Computed values

Li4Mn5O10 [P-1] by hybrid DFT (HSE06) → magnitude of the largest Mn magnetic moment within atomic spheres 3.29 μB
Cs2NaCrBr6 [P-3m1] by hybrid DFT (HSE06) → magnitude of the largest Cr magnetic moment within atomic spheres 2.95 μB
Ca6BiO8 [Fm-3m] by hybrid DFT (HSE06) → magnitude of the largest O magnetic moment within atomic spheres 0.13 μB, magnitude of the largest Bi magnetic moment within atomic spheres 0.13 μB
α-Sr2Cu(BO3)2 by hybrid DFT (HSE06) → magnitude of the largest Cu magnetic moment within atomic spheres 0.73 μB
Mg2VWO6 [P1] by hybrid DFT (HSE06) → magnitude of the largest V magnetic moment within atomic spheres 1.55 μB, magnitude of the largest W magnetic moment within atomic spheres 0.41 μB
Sr2FeNpO6 [P21/c] by hybrid DFT (HSE06) → magnitude of the largest Fe magnetic moment within atomic spheres 3.39 μB, magnitude of the largest Np magnetic moment within atomic spheres 1.17 μB
Rb2WCl2F4 [C2/m] by hybrid DFT (HSE06) → magnitude of the largest W magnetic moment within atomic spheres 0.89 μB
Cu2Mn3Sn(PO4)6 [P1] by hybrid DFT (HSE06) → magnitude of the largest Mn magnetic moment within atomic spheres 3.29 μB, magnitude of the largest Cu magnetic moment within atomic spheres 0.81 μB